First-principles data

crystal; space group; method; result
Y8GeSb4Se3; No. 166; r2SCAN+rVV10; "mean Bader charge on yttrium atoms 1.74 e; mean Bader charge on germanium atoms -2.12 e; mean Bader charge on antimony atoms -1.79 e; mean Bader charge on selenium atoms -1.54 e"
RbCoC4O4; No. 15; HSE06; "calculated minimum direct band gap 5.12 eV; bandgap calculated with spin–orbit coupling (SOC) 5.12 eV"